With AM05, we obtain for Zn3Au4Zr2 in C2/m (remark: doubtful: it includes the strain energy of another functional's geometry) an energy of formation of -0.37 eV per atom.
Calculations on Sn2IrZr6 in P-62m with r2SCAN yield an energy of formation of -0.63 eV per atom.